With r2SCAN, we obtain for BiAmV<sub>2</sub>O<sub>8</sub> (I-4m2, #119) an absolute value of the spin moment μ<sub>S</sub> at the Am site (SOC included) of 5.23 Bohr magnetons.